Computed values

At the DFT (LDA) level, beta-zirconium nitride bromide shows a lowest optical phonon at the zone centre (negative if imaginary) of 87.31 cm⁻¹.
According to DFT-r2SCAN, Ga3Ba2Si (P6/mmm) (-3% (11-20) biaxial strain) has a lowest optical phonon at the zone centre (negative if imaginary) of 63.76 cm⁻¹.
According to DFT-r2SCAN, silver indium selenide (R-3m) (uniaxial strain ε = +1.5% along [1-100]) has a lowest optical phonon at the zone centre (negative if imaginary) of 37.32 cm⁻¹.
At the SevenNet-0 (machine-learned potential) level, Ge5Si4C3 (Pm) shows a lowest optical phonon at the zone centre (negative if imaginary) of 72.62 cm⁻¹.
At the BEEF-vdW level, H3SBr (R3m) (uniaxial strain ε = -1.5% along [1-100]) (remark: doubtful: it relaxed to a cell whose proportions differ from the given one's by over 8%) shows a lowest optical phonon at the zone centre (negative if imaginary) of 96.24 cm⁻¹.
According to DFT-PBEsol, ZnSrB2O5 (C2) has a lowest optical phonon at the zone centre (negative if imaginary) of 103.4 cm⁻¹, a mean electronic relative permittivity of 3.087 and a long-wavelength refractive index (mean over directions) of 1.757.
At the PET-MAD-S 1.6 (machine-learned potential) level, In3Al3PSb5 (Pmm2) (remark: doubtful: it relaxed to a cell whose proportions differ from the given one's by over 8%) shows a lowest optical phonon at the zone centre (negative if imaginary) of 39.16 cm⁻¹.
At the PET-OMAD-S (machine-learned potential) level, SbAsBi6 (R3m) shows a lowest optical phonon at the zone centre (negative if imaginary) of 27.23 cm⁻¹.
According to DFT-HSE06, GaAgY2 (Amm2) has a lowest optical phonon at the zone centre (negative if imaginary) of 97.65 cm⁻¹.
At the DFT-HSE06 level, In2GaRbCl6 (R3) (same cell size and shape as RbScIn2Cl6) shows a lowest optical phonon at the zone centre (negative if imaginary) of 22.01 cm⁻¹.
According to PET-OMat-S (machine-learned potential), ZrTiSi (I4/mmm) (-1.2% biaxial strain in the (001) plane) has a lowest optical phonon at the zone centre (negative if imaginary) of 140.0 cm⁻¹.
According to DFT-PBEsol, AlIn2AsSb2 (P3m1) (-1% (0001) biaxial strain) has a lowest optical phonon at the zone centre (negative if imaginary) of 23.70 cm⁻¹.